At the GFN1-xTB (tight binding) level, Ge5C (P3m1, trigonal) shows a DOS within ~0.2 eV of E_F of 0.118 states/eV per atom.
According to HISS, Sb2InSn (P4/mmm, tetragonal) (biaxial ε_∥ = -2%, (001) plane) (remark: doubtful: the k-mesh, or the interpolation on it, may be too coarse) has a DOS within ~0.2 eV of E_F of 0.426 states/eV per atom and a Fermi-surface average of v_F of 9.541 10⁵ m/s.
At the mBEEF level, Cu4Pd (C2/m, monoclinic) shows a DOS within ~0.2 eV of E_F of 0.307 states/eV per atom.
According to r2SCAN, NiHf4Ta5 (P4/mmm, tetragonal) has a DOS within ~0.2 eV of E_F of 1.136 states/eV per atom.
At the PBEsol level, Sn2Ag2Ba3(010) surface (C2/m, monoclinic) (9.9 Å slab) shows a DOS within ~0.2 eV of E_F of 0.625 states/eV per atom.
According to TPSS, Sb4SSe5 (C2/m, monoclinic) has a DOS within ~0.2 eV of E_F of 0.120 states/eV per atom.
At the HSE06 level, ε-Ag3Sn (Pmmn) (-2% biaxial strain in the (001) plane) shows a DOS within ~0.2 eV of E_F of 0.225 states/eV per atom, a strain energy E_s of 6.120 meV per atom and a mean in-plane stress (negative in compression) of -2.738 GPa.
At the LDA level, InRu3Ta2 (P4/mmm, tetragonal) shows a DOS within ~0.2 eV of E_F of 0.687 states/eV per atom.